DFT results

At the r²SCAN+U ΔSCF, scaled to measurement level, monoclinic Ca4LaO10B3 (No. 8) shows a predicted lowest 4f → 5d excitation energy of Eu²⁺ of 2.26 eV.